Calculated properties

Within r²SCAN, Ba3Au2 in P-3m1 is found to have a worst-axis ρ0λ of 25.3 ×10⁻¹⁶ Ω m².